Computed values

At the r2SCAN+rVV10 level, Rh2WO7 (P21/c) (remark: the magnetic order is undecided) shows a magnetic moment of 1.92 μB/formula unit.
According to r2SCAN+rVV10, KLi2Bi (Pmmn) has a net magnetic moment of 0.00 μB per formula unit.
According to r2SCAN, Ba2TiRuO6 (Fm-3m) has a total spin moment per formula unit of 2.0 μB.
At the AM05 level, Rb2AuNiF6 (Fm-3m) (remark: another spin order may be lower) shows a total magnetic moment of 1.00 μB per formula unit.
At the r2SCAN level, KBaBO3 (C2/m) shows a total magnetic moment of 0.00 μB per formula unit.
At the r2SCAN level, Mn2IrO4 (P2/m) (remark: another spin order may be lower) shows a net magnetic moment of 9.00 μB/formula unit.
According to HSE06, BaBe2O3 (P6/mmm) has a total spin moment per formula unit of 0.00 μB.
According to PBEsol, NaY(CN2)2 (R-3m) has a total magnetic moment of 0.00 μB/formula unit.
At the r2SCAN level, Li3Al2 (R-3m) shows a net magnetisation per formula unit of 0.00 Bohr magnetons.
At the r2SCAN level, Sr5Ge2N6 (P212121) shows a total magnetic moment of 0.00 μB/formula unit.
According to PBE, LaIrAl (P4/nmm) has a magnetic moment per formula unit of 0.00 μB.
According to HSE06, InRuO3 (Pnma) has a total spin moment of 1.0 μB per formula unit.
At the r2SCAN+rVV10 level, HgCd2Se3 (Cc) shows a total magnetic moment of 0.00 μB per formula unit.
At the r2SCAN+U level, V2O3 (P21/c) shows a M_tot of 0.00 μB per formula unit.
According to PBE+D3(BJ), WVS4 (P-6m2) (remark: another spin order may be lower) has a total spin moment of 0.76 μB per formula unit.
According to r2SCAN-L, DySBr (Pmmn) (remark: other calculations of this phase find no net moment) has a magnetic moment of 5.00 μB per formula unit.
According to r2SCAN+rVV10, K3LuI6 (R3) has a M_tot of 0.00 μB per formula unit.
At the r2SCAN level, Hf7Si (Im-3m) shows a magnetic moment of 0.00 μB/formula unit.
At the r2SCAN level, Sr3AlHO4 (I4/mcm) shows a magnetic moment of 0.00 μB/formula unit.
At the r2SCAN level, Er2Os3Ir (P63/mmc) (remark: 4f moments left out) shows a net magnetic moment of 0.00 μB/formula unit.
According to HSE12, MnFe2Co8Ni (Cmm2) (remark: another spin order may be lower) has a magnetic moment per formula unit of 25.59 μB.
At the r2SCAN+rVV10 level, CsAuSiS3 (C2/m) shows a magnetic moment of 0.00 μB/formula unit.
At the r2SCAN+rVV10 level, Bi2AsS (R-3m) shows a magnetic moment per formula unit of 0.00 μB.
At the r2SCAN+U level, NiIr2O6 (P42/mnm) shows a magnetic moment of 1.83 μB/formula unit.
At the r2SCAN level, Na2Sn2O3 (Pmn21) shows a magnetic moment per formula unit of 0.00 μB.
According to r2SCAN+U, Li2Fe2O(PO4)2F (P1) has a magnetic moment of 0.00 μB/formula unit.
At the r2SCAN level, Nb4W5Bi (P4/m) shows a magnetic moment per formula unit of 0.00 μB.
At the r2SCAN+U level, CaCu2V2O8 (P-1) (remark: the magnetic order is undecided) shows a net magnetic moment of 0.00 μB per formula unit.
At the r2SCAN level, PtNi3 (Cmmm) shows a net moment per formula unit of 2.56 μB.
At the r2SCAN level, ZnBe3Se4 (P-43m) shows a net magnetic moment of 0.00 μB per formula unit.
At the r2SCAN level, Fe5CoGa2 (P-4m2) shows a total magnetic moment of 14.13 μB/formula unit.
According to PBE, Rb4SnO4 (P-421c) has a total magnetic moment of 0.00 μB/formula unit.